compound & symmetry & method & result \\
\hline
cubic Co$_3$BSn & Pm$\bar{3}$m, cubic & MACE-MPA-0 (machine-learned potential) & cell volume V 57.73 Å³; number of formula units Z 1 \\
NaSi2O4(OH)·H2O & Fdd2 & DFT (r2SCAN) & unit cell volume (Z = 16) 2066 Å³ \\
monoclinic Fe$_3$Ni$_2$F$_{10}$ & C2/m, monoclinic & r2SCAN+U & cell volume 363.0 Å³; number of formula units Z 2 \\
cubic BiLi$_3$ & - & DFT (r2SCAN) & conventional cell volume (Z = 4) 301.0 Å³; volume per atom 18.81 Å³ \\
Hf2RuGe & P21/m & HISS & cell volume (8 atoms) 146.3 Å³ \\
rhombohedral Ga$_3$NiZr$_2$ & R$\bar{3}$m, rhombohedral & DFT-PBEsol & conventional cell volume (hexagonal axes, Z = 3) 284.0 Å³ \\
hexagonal CsSe & P$\bar{6}$m2, hexagonal & DFT-PBEsol & conventional cell volume 165.5 Å³; number of atoms in the cell 4 \\
C15 Cr$_2$Zr & - & r2SCAN+rVV10 & volume of the unit cell (Z = 8) 354.7 Å³ \\